- Sr2CeCu2Se5 (space group C2/m): r2SCAN formation energy per atom -1.59 eV per atom
- BaPdSn2Ge (space group I4mm): r2SCAN formation energy per atom -0.64 eV per atom